- C10H10O7 [P-1]: HSE06 theoretical E_gap 4.54 eV
- C3H8N10O [P-1]: HSE06 theoretical E_gap 5.26 eV
- CuInCr4Se8 [F-43m], collinear uudd ordering: PBEsol theoretical E_gap 0.32 eV
- wurtzite cadmium selenide [P63mc], uniaxial [11-20] strain of -0.75%: DD-r²SCANH theoretical E_gap 1.65 eV; vs measured: unstrained CdSe (hexagonal, P63mc): band gap 1.74 eV
- Fe2Ni [P-3m1], -3% (11-20) biaxial strain: LDA theoretical E_gap 0.00 eV
- TiCrN [P4/nmm]: HISS theoretical E_gap 0.00 eV
- MgGeS3 [C2/m]: HSE06 theoretical E_gap 2.72 eV
- pyrite-type SnO2 [Pa-3], -0.5% uniaxial strain along [111]: GLLB-SC theoretical E_gap 2.98 eV; vs measured: SnO2 (P42/mnm): band gap 3.7 eV (n-type)